W–Y–Al glass (68 at.% W, 20 at.% Y and 12 at.% Al) was studied in DFT (r2SCAN) (remark: a learned potential made the glass; the alloy has partly unmixed; not converged), where its thermoelectric power (TEP) at 300 K equals 1.9 μV K⁻¹.
Within DFT (r2SCAN), Ti–Cu–B glass (50 at.% Ti, 29 at.% Cu and 21 at.% B) (remark: a learned potential made the glass; not converged) is found to have a thermoelectric power (TEP) at 300 K of -0.7 μV K⁻¹.